Al4Ni3Ag (P-4m2) / EAM (force field) / GH: 37.54 GPa / modulus of elasticity (Hill average): 101.0 GPa / elastic stiffness constant C11: 143.1 GPa / elastic stiffness constant C12: 92.38 GPa / elastic stiffness constant C13: 93.05 GPa / elastic stiffness constant C33: 133.9 GPa
AlB2NSb2 (#156) / PET-MAD-S 1.6 (machine-learned potential) / GH: 74.91 GPa / modulus of elasticity (Hill average): 183.2 GPa / elastic stiffness constant C11: 224.3 GPa / elastic stiffness constant C12: 61.65 GPa / elastic stiffness constant C13: 39.93 GPa / elastic stiffness constant C33: 259.9 GPa
NbFeIrAl (#216) / PET-OMat-S (machine-learned potential) / GH: 38.35 GPa / modulus of elasticity (Hill average): 108.7 GPa / elastic stiffness constant C11: 229.0 GPa / elastic stiffness constant C12: 213.3 GPa / elastic stiffness constant C44: 93.46 GPa / polycrystalline Poisson's ratio ν (Hill average): 0.417
HgCd3S2Se2 (R3m) / PET-OMAD-S (machine-learned potential) / GH: 15.03 GPa / modulus of elasticity (Hill average): 41.34 GPa / elastic stiffness constant C11: 80.02 GPa / elastic stiffness constant C12: 44.59 GPa / elastic stiffness constant C13: 39.77 GPa / elastic stiffness constant C33: 86.46 GPa
V2Pd3Pt3 (#69) / MACE-MPA-0 (machine-learned potential) / GH: 104.4 GPa / modulus of elasticity (Hill average): 269.2 GPa / polycrystalline Poisson's ratio ν (Hill average): 0.289 / aggregate compressional wave velocity VP: 5.026 km/s / transverse acoustic velocity vT in polycrystalline form: 2.738 km/s / elastic Debye temperature θD: 368.7 K
TiZrSeTe3 (#156) / rVV10 / GH: 13.43 GPa / modulus of elasticity (Hill average): 35.61 GPa / elastic stiffness constant C11: 82.87 GPa / elastic stiffness constant C12: 30.72 GPa / elastic stiffness constant C13: 15.92 GPa / elastic stiffness constant C33: 40.24 GPa
PtHgF6 (R-3) / PET-OMat-S (machine-learned potential) / GH: 10.97 GPa / modulus of elasticity (Hill average): 28.76 GPa / elastic stiffness constant C11: 36.55 GPa / elastic stiffness constant C12: 10.52 GPa / elastic stiffness constant C13: 25.13 GPa / elastic stiffness constant C33: 50.74 GPa
CaZn2PI3 (Pm) / PET-OMAD-S+D3(BJ) (machine-learned potential) / GH: 9.87 GPa / modulus of elasticity (Hill average): 26.09 GPa / polycrystalline Poisson's ratio ν (Hill average): 0.322 / aggregate compressional wave velocity VP: 2.807 km/s / transverse acoustic velocity vT in polycrystalline form: 1.438 km/s / elastic Debye temperature θD: 156.2 K